Sn2Pb3Se2Te3 [C2] was studied in DFT (LDA), where its cell volume V equals 589.1 Å³ and its number of atoms in the cell equals 20.

HgBaSbH [P4/nmm] was studied in r2SCAN+rVV10, where its cell volume V (Z = 2) equals 196.5 Å³.

Within PET-OMAD-S (machine-learned potential), Ru6Pt [R-3m] is found to have a cell volume V (hexagonal axes) of 285.5 Å³, a number of formula units Z of 3 and a volume per atom of 13.59 Å³.

Within HSE06+D3, C16H4F6P2S2 [P-1] is found to have a cell volume V (Z = 1) of 383.9 Å³ and a volume per atom of 12.80 Å³.